DFT results

| Formula | Symmetry | Theory | Electron band mass [m_e] |
|---|---|---|---|
| InZr2(PO4)3 | R-3c | DFT-r2SCAN | 3.90 |